Computed values

[DFT (LDA)] TlInCd2F4Cl2 (space group I4mm): formation enthalpy = -1.74 eV atom⁻¹
[r2SCAN and r2SCAN+rVV10] SrMg₂Sb₂ (space group P3̄m1): εs = 13.6